Simulation summary

Within r2SCAN, BaMg2Sn2Zn2 (space group R-3m, rhombohedral) is found to have a hull distance of 91 meV atom⁻¹, a crystal binding energy relative to isolated atoms of 2.48 eV/atom, a DOS at EF of 0.21 per eV per atom, a bare Sommerfeld coefficient of 3.43 mJ/(mol K²), a D_calc of 5.26 g cm⁻³ and a SOC-corrected formation energy of -0.352 eV/atom.
Within PBEsol+DMFT, FeGaMn4 (space group C2/m, monoclinic) is found to have an electronic specific heat coefficient of 77.88 mJ/(mol K²).
AsF4KO (space group P21/c, monoclinic) was studied in r2SCAN, where its lattice vibrational entropy at 50 K equals 22.4 J/(mol K), its lattice vibrational entropy at 100 K equals 57.4 J/(mol K), its lattice vibrational entropy at 200 K equals 119.0 J/(mol K), its lattice vibrational entropy at 298 K equals 168.0 J/(mol K), its lattice vibrational entropy at 600 K equals 273.7 J/(mol K) and its lattice vibrational entropy at 1000 K equals 359.1 J/(mol K).
Y2Au6Si3 (space group P-62m) was studied in a learned potential, harmonic, on a structure that the potential relaxed and DFT didn't, where its upper-to-lower edge frequency ratio of the lowest phonon band gap (machine-learning potential, 1 if no gap) equals 1.4, its MLIP zero-point energy E_ZPE equals 28.9 meV atom⁻¹ and its MLIP vibrational entropy S_vib at 298 K equals 430 J/(mol K).
Within r²SCAN+rVV10, Ag2Cl6Pb (space group C2/c, monoclinic) is found to have a hull distance of 39 meV atom⁻¹, a crystal binding energy relative to isolated atoms of 2.76 eV/atom, a DOS at EF of 0.14 per eV per atom, a bare Sommerfeld coefficient of 2.97 mJ/(mol K²), a D_calc of 4.61 g cm⁻³ and a SOC-corrected formation energy of -0.800 eV/atom.
Co2Cu3Mo3 (space group R32, rhombohedral) (in the Mo3Ir2Cu3 lattice) was studied in PBEsol+DMFT, where its electronic specific heat coefficient equals 31.168 mJ/(mol K²).
Within r2SCAN, silver metaantimonate (AgSbO3) (space group C2/m, monoclinic) is found to have a frequency of the lowest Γ-point optical mode (negative values denote imaginary frequencies) of 63.16 cm^-1, an average linear thermal expansion coefficient at 300 K of 6.939 10⁻⁶/K, a Grüneisen constant γ at 300 K of 0.837, a Cp(300 K) of 96.75 J/(mol K) and a S_298.15 of 117.25 J/(mol K).
Hf2Ir4MgZr (space group R-3m, rhombohedral) was studied in r2SCAN, where its hull distance equals 81 meV atom⁻¹, its crystal binding energy relative to isolated atoms equals 6.97 eV/atom, its DOS at EF equals 0.67 per eV per atom, its bare Sommerfeld coefficient equals 12.72 mJ/(mol K²), its D_calc equals 15.1 g cm⁻³ and its SOC-corrected formation energy equals -0.879 eV/atom.